BaAg2SiTe3Se (space group P1) was studied in r²SCAN+rVV10, where its C24 equals -5.5 GPa, its C25 equals 4.6 GPa, its C26 equals -7.5 GPa, its C34 equals -5.6 GPa, its C35 equals 9.5 GPa and its C36 equals -1.5 GPa.

Within r²SCAN+rVV10, ZnFr2Se2 (space group Ibam) is found to have an electron effective mass along [001] of 0.20 m_0, an electron mass parallel to the a-axis of 0.22 m_0 and an electron effective mass along the b axis of 0.23 m_0.